Simulation summary

DFT-r2SCAN predicts that Ba2 N2 O12 Si6 Sr1 (P3̄, trigonal) has an energy above hull (E_hull) of 0.0 meV/atom, a cohesive energy of 6.30 eV per atom and a ρ of 4.01 g/cm3.

r2SCAN+rVV10 predicts that RbAs2Se4 (P-1) has an energy above hull (E_hull) of 5 meV/atom, a cohesive energy of 3.00 eV per atom and a ρ of 4.77 g/cm3.

r2SCAN+rVV10 predicts that Br6 Na3 Yb1 (C2, monoclinic) has an energy above hull (E_hull) of 7 meV/atom, a cohesive energy of 3.27 eV per atom, a ρ of 4.05 g/cm3 and a formation energy per atom including spin-orbit coupling of -1.824 eV per atom.

r2SCAN+U gives O10 Pu3 Rb4 (P2₁/c, monoclinic) an energy above hull (E_hull) of 52 meV/atom and a ρ of 6.97 g/cm3.

Experimentally, Mg1 Nb2 O9 Pb3 (perovskite, Pm-3m) has a density of 8.12 g/cm³ (theoretical density). DFT-r2SCAN gives Mg1 Nb2 O9 Pb3 (Cm, monoclinic) an energy above hull (E_hull) of 16 meV/atom, a cohesive energy of 5.55 eV per atom, a ρ of 7.98 g/cm3 and a formation energy per atom including spin-orbit coupling of -2.244 eV per atom.

r2SCAN+rVV10 gives I2 S1 Se1 Zr1 (P1̄, triclinic) an energy above hull (E_hull) of 11 meV/atom, a cohesive energy of 4.01 eV per atom, a ρ of 4.77 g/cm3 and a formation energy per atom including spin-orbit coupling of -1.066 eV per atom.

DFT-r2SCAN gives Mg1 O12 S3 Zr1 (R3c, rhombohedral) an energy above hull (E_hull) of 0.0 meV/atom, a cohesive energy of 5.06 eV per atom and a ρ of 2.70 g/cm3.

r2SCAN+rVV10 predicts that C23H40N2O5 (P1) has an energy above hull (E_hull) of 114 meV/atom, a cohesive energy of 4.48 eV per atom and a ρ of 1.18 g/cm3.

r2SCAN+rVV10 gives Ge6 Mn1 Se8 (R3̄, rhombohedral) an energy above hull (E_hull) of 110 meV/atom, a cohesive energy of 3.53 eV per atom and a ρ of 5.04 g/cm3.

r2SCAN+rVV10 gives C12H17ClN4O (P-1) an energy above hull (E_hull) of 189 meV/atom, a cohesive energy of 4.61 eV per atom and a ρ of 1.45 g/cm3.

r2SCAN+rVV10 predicts that Rb3Sc3ZrSe8 (R-3m) has an energy above hull (E_hull) of 1 meV/atom, a cohesive energy of 4.67 eV per atom and a ρ of 4.34 g/cm3.

r2SCAN+rVV10 predicts that C₁₂H₁₂N₂O₆ (P1̄, triclinic) has an energy above hull (E_hull) of 186 meV/atom, a cohesive energy of 5.04 eV per atom and a ρ of 1.62 g/cm3.

r2SCAN+U predicts that Ba2 O6 Pu1 Th1 (C2/m, monoclinic) has an energy above hull (E_hull) of 10 meV/atom and a ρ of 7.99 g/cm3.

DFT-r2SCAN predicts that Ba1 O6 Te1 Ti1 (P312, trigonal) has an energy above hull (E_hull) of 0.0 meV/atom, a cohesive energy of 5.35 eV per atom, a ρ of 4.98 g/cm3 and a formation energy per atom including spin-orbit coupling of -2.445 eV per atom.

r2SCAN+rVV10 gives Ag1 Cl6 Cs1 Ti1 (P312, trigonal) an energy above hull (E_hull) of 78 meV/atom, a cohesive energy of 3.58 eV per atom and a ρ of 2.88 g/cm3.

r2SCAN+rVV10 predicts that C₆H₈CaN₂O₈S₂ (P1̄, triclinic) has an energy above hull (E_hull) of 143 meV/atom, a cohesive energy of 4.83 eV per atom and a ρ of 1.99 g/cm3.

r2SCAN+rVV10 gives Cs3Ca2SnCl9 (P-3m1) an energy above hull (E_hull) of 20 meV/atom, a cohesive energy of 3.82 eV per atom, a ρ of 3.17 g/cm3 and a formation energy per atom including spin-orbit coupling of -2.347 eV per atom.

r2SCAN+U gives Cr1 F6 Rb1 Sr1 (Imma, orthorhombic) an energy above hull (E_hull) of 26 meV/atom and a ρ of 3.79 g/cm3.

DFT-r2SCAN gives Ag1 F6 Na1 Pd1 (P3̄1c, trigonal) an energy above hull (E_hull) of 6 meV/atom, a cohesive energy of 3.32 eV per atom and a ρ of 4.59 g/cm3.

r2SCAN+rVV10 gives Cl8 In1 K2 Pu1 (P2/m, monoclinic) an energy above hull (E_hull) of 83 meV/atom, a cohesive energy of 3.60 eV per atom, a ρ of 3.29 g/cm3 and a formation energy per atom including spin-orbit coupling of -2.033 eV per atom.

DFT-r2SCAN predicts that Rh1 Sn1 Y4 (C2/c, monoclinic) has an energy above hull (E_hull) of 91 meV/atom, a cohesive energy of 4.83 eV per atom, a ρ of 5.75 g/cm3 and a formation energy per atom including spin-orbit coupling of -0.635 eV per atom.

r2SCAN+rVV10 predicts that CH₅O₃P (P2₁/c, monoclinic) has an energy above hull (E_hull) of 0.0 meV/atom, a cohesive energy of 4.24 eV per atom and a ρ of 1.73 g/cm3.

r2SCAN+rVV10 predicts that C18H22Cl4N6O4Pt (P-1) has an energy above hull (E_hull) of 342 meV/atom, a cohesive energy of 4.59 eV per atom, a ρ of 2.12 g/cm3 and a formation energy per atom including spin-orbit coupling of -0.194 eV per atom.

r2SCAN+rVV10 predicts that Br2 C1 N2 Pb2 (C2/m, monoclinic) has an energy above hull (E_hull) of 0.0 meV/atom, a cohesive energy of 4.25 eV per atom, a ρ of 6.40 g/cm3 and a formation energy per atom including spin-orbit coupling of -0.383 eV per atom.